C24H20BNa (I-42m) by r2SCAN+rVV10 => mean electron mass 3.10 electron masses
VMnRbBr<sub>6</sub> (P312, #149), (11-20) surface plane, 10.0 Å film by PBEsol => work function 5.39 eV
Zr<sub>3</sub>Sr<sub>2</sub>O<sub>8</sub> (C2/m, #12), nitrogen-for-oxygen substitution, site 4i at 0.1 0 0.41, in the growth that favours it most by r2SCAN with HSE06 band edges (remark: further charges may be stable) => formation energy with Fermi level at valence band top (charge +3) -1.27 eV, formation energy with Fermi level at valence band top (charge +2) -0.56 eV, formation energy with Fermi level at valence band top (charge 0) 2.22 eV, formation energy with Fermi level at valence band top (charge -1) 4.27 eV
LaRh2O6 (P-31m) by SOGGA => volume 13.0 Å³ per atom